Calculations on the (11-20) surface of TaNiCu (space group P-6m2) (10.3 Å film) with GGA-PBEsol yield a work function of 4.87 eV. Calculations on conduction-band electrons in wurtz-kesterite SnZnLi₂Se₄ with r2SCAN+SOC yield a Seebeck coefficient at 300 K (doping 1e+18 per cm³) of -358 μV/K, a Seebeck coefficient at 300 K (doping 1e+19 per cm³) of -179 μV/K, a Seebeck coefficient at 300 K (doping 1e+20 per cm³) of -107 μV/K and a Seebeck coefficient at 300 K (doping 1e+21 per cm³) of -55 μV/K. With r2SCAN meta-GGA, we obtain for La₂RuCu₃ intermetallic (space group Cm) a states at the Fermi level per eV per atom of its element (La 5d) of 0.43, a states at the Fermi level per eV per atom of its element (La 4f) of 0.058, a states at the Fermi level per eV per atom of its element (Ru 4d) of 0.63 and a states at the Fermi level per eV per atom of its element (Cu 3d) of 0.081. Calculations on InSb₂Se (space group R3m) with r2SCAN+rVV10 yield a reflectance (450 nm) of 52 %, a reflectance (550 nm) of 54 %, a reflectance (633 nm) of 51 % and a reflectance (650 nm) of 50 %. With r2SCAN+rVV10 and r2SCAN, we obtain for BaCd₂P₂ (barium cadmium phosphide) (space group P3̄m1) an electron Frohlich coupling of 0.470, an electron polaron binding of 15 meV, an electron polaron mass of 0.20 m_e, a hole Frohlich coupling of 0.574, a hole polaron binding of 19 meV and a hole polaron mass of 0.40 m_e. Calculations on Pd₂CuAs (palladium copper arsenide) (space group Fm3̄m) with r2SCAN meta-GGA yield a mean Bader charge (Pd) of -0.17 e, a mean Bader charge (Cu) of 0.29 e and a mean Bader charge (As) of 0.06 e. With r2SCAN meta-GGA, we obtain for Hf₂Zr₃Rh₂ intermetallic (space group C2/m) a reflectance (450 nm) of 53 %, a reflectance (550 nm) of 55 %, a reflectance (633 nm) of 56 % and a reflectance (650 nm) of 56 %. With r2SCAN meta-GGA, we obtain for Ag₃Bi₃SnS₈ (silver bismuth tin sulfide) (space group R3̄m) a rms displacement along one axis at 298 K (Ag) of 0.152 Å, a rms displacement along one axis at 298 K (Bi) of 0.115 Å, a rms displacement along one axis at 298 K (Sn) of 0.102 Å and a rms displacement along one axis at 298 K (S) of 0.128 Å. With r2SCAN+rVV10, we obtain for Ba₄Pt₂Cl (barium platinum chloride) (space group R3̄m) a mean Bader charge (Ba) of 1.07 e, a mean Bader charge (Pt) of -1.69 e and a mean Bader charge (Cl) of -0.89 e. Calculations on In3BP4 (space group R-3m) (at 6 GPa) with AM05 (remark: doubtful: the k-mesh, or the interpolation on it, may be too coarse) yield a density of states within about 0.2 eV of the Fermi level of 0.416 states/eV per atom. With r2SCAN with HSE06 band edges, we obtain for interstitial P in zinc-blende GeSi (space group F-43m) an emission width at 300 K (hole capture at charge -1) of 0.19 eV. Calculations on F-43m ZnTe(110) on Pnma SrZnO2(001) with r2SCAN+rVV10 with HSE06 band edges yield a valence offset (film less substrate) of 2.31 eV and a conduction offset (film less substrate) of 0.487 eV. With r2SCAN+U, we obtain for Sr₂NiB₂O₆ (space group C2/m) a rms displacement along one axis at 298 K (Sr) of 0.080 Å, a rms displacement along one axis at 298 K (Ni) of 0.073 Å, a rms displacement along one axis at 298 K (B) of 0.073 Å and a rms displacement along one axis at 298 K (O) of 0.087 Å. Calculations on Hf₃NbC₄ (hafnium niobium carbide) (space group Cmmm) with r2SCAN meta-GGA yield a resistivity at 300 K of 16.8 μΩ cm. Calculations on Zn₇Ga₄Al intermetallic (space group P3̄m1) with r2SCAN meta-GGA yield an interband ε2 (3 eV) of 9.6 and an interband ε2 (5 eV) of 1.4. Calculations on Ba₃TiMo₂O₉ (barium titanium molybdenum oxide) (space group C2) with r2SCAN+U yield a field gradient Vzz (Ti) of 0.74 ×10²¹ V/m², a field gradient's asymmetry (Ti) of 0.04, a quadrupole coupling size (Ti) of 4.45 MHz, a highest NQR line (Ti) of 0.953 MHz, a field gradient Vzz (Mo) of -6.95 ×10²¹ V/m² and a field gradient's asymmetry (Mo) of 0.47.